First-principles data

1. F7 Fe1 Hf1 K1 (space group Cmcm): PBE+U volume of the unit cell (40 atoms) 593.6 Å³, volume per atom 14.84 Å³